We ran r2SCAN+rVV10 with HSE06 band edges on HfSeS on GaGeTe and found that its conduction band step from GaGeTe to HfSeS is -0.925 eV.